Calculations on W3TaN4 (space group Pmm2) with SevenNet-0 (machine-learned potential) yield a unit cell volume (Z = 1) of 83.89 Å³.

With r2SCAN meta-GGA, we obtain for AlGa4Pd3Y2 (space group P-4m2) a volume of the unit cell of 183.7 Å³ and a number of atoms in the cell of 10.

Calculations on CaBaSe2O6 (space group R-3) with r2SCANh+SOC yield a volume of the conventional unit cell (hexagonal axes) of 500.5 Å³ and a number of formula units Z of 3.

With r2SCAN meta-GGA, we obtain for GaSbTe (space group Pnma) a unit cell volume (Z = 8) of 799.0 Å³.

Calculations on BiLaRb2S4 (space group P2/m) with SevenNet-l3i5 (machine-learned potential) yield a unit-cell volume (8 atoms) of 242.0 Å³.

Calculations on Pd2KF5 (space group Imma) with r2SCAN meta-GGA yield a unit cell volume (Z = 4) of 498.6 Å³.

With DFT-LDA, we obtain for PtMn3As (space group P-4m2) a unit cell volume (5 atoms) of 80.99 Å³ and a volume per atom of 16.20 Å³.

Calculations on NbAu3 (space group Pmmn) with SevenNet-0 (machine-learned potential) yield a cell volume V of 143.0 Å³, a number of atoms in the cell of 8 and a volume per atom of 17.88 Å³.

Calculations on Zn3S2Cl2 (space group C2) with r2SCAN meta-GGA yield a volume of the unit cell (Z = 4) of 616.0 Å³.

With SevenNet-0 (machine-learned potential), we obtain for ReSTe (space group F-43m) a unit cell volume of 1095 Å³ and a number of formula units Z of 16.

Calculations on Os3CaB2 (space group P6/mmm) with r2SCAN meta-GGA yield a volume of the unit cell (Z = 1) of 79.86 Å³ and a volume per atom of 13.31 Å³.

With PET-OMat-S (machine-learned potential), we obtain for W2V2C3 (space group Imm2) a cell volume (Z = 2) of 151.8 Å³.